{"formula": "ScAl(BO₃)₂", "sg": "No. 148", "xc": "AFQMC on cohesion (with the RPA's size correction)", "auxiliary-field QMC cohesive energy E_coh [eV/atom]": 6.778, "proportion of the cohesion energy arising from correlation effects [%]": 28}
{"formula": "KLiS", "sg": "No. 129", "xc": "AFQMC on cohesion (with the RPA's size correction)", "auxiliary-field QMC cohesive energy E_coh [eV/atom]": 3.28, "proportion of the cohesion energy arising from correlation effects [%]": 33}